GW (G0W0 from PBE) predicts that cubic GeTiO3 has an optical extinction coefficient at a wavelength of 589 nm of 0.000.
DFT (r2SCAN) gives YLu2Au3 (P4/mmm) (remark: doubtful) an optical extinction coefficient at a wavelength of 589 nm of 2.460.
GW (G0W0 from HSE06) gives Pb3CdSe4 (Amm2) (at 1 GPa) (remark: doubtful) an optical extinction coefficient at a wavelength of 589 nm of 0.807.
DFT (r2SCAN) gives ordered Ga0.8Al0.2P0.4As0.6 (Imm2) (+2.4% biaxial strain in (010), no Poisson relaxation) (remark: doubtful) an optical extinction coefficient at a wavelength of 589 nm of 0.325.